Calculations on InNaSe2 in I-42d with DFT (PBEsol) yield a mean electronic relative permittivity of 5.453 and a long-wavelength refractive index (mean over directions) of 2.335.